With HSE06, we obtain for Be4BPS4 in R3m a computed band gap of 3.18 eV. Calculations on BaCuSF in P4/nmm with PBE+D3 yield a computed band gap of 1.60 eV. Experimentally, BaCuSF (P4/nmm) has a band gap of 3.2 eV (P4/nmm, 298 K, bulk, undoped). Calculations on FeRh4ZnGa2 in P4/mmm with r²SCAN yield a states at the Fermi level of 0.15 per eV per atom. Calculations on Ca2Fe2Si2N in C2/m with r2SCAN + SOC yield a magnetic anisotropy constant of 0.53 MJ/m³.